Simulation summary

We ran DFT (r2SCAN) on BT4 (BaTi4O9) [Pmmn] and found that its static dielectric constant is 46.6. When BaTi4O9 (Pmmn) is measured, the static permittivity is 38 (ceramic, at 7 GHz).